When HfZrB4 (space group No. 71) is calculated with r²SCAN, the magnitude of e²qQ/h at the Zr site is 17.7 MHz, the Zr NQR frequency ν_NQR (highest line) is 5.29 MHz, the B-site Vzz is 0.09 ×10²¹ V/m², the (Vxx − Vyy)/Vzz at the B site is 0.13, the magnitude of e²qQ/h at the B site is 0.089 MHz and the B NQR frequency ν_NQR (highest line) is 0.045 MHz.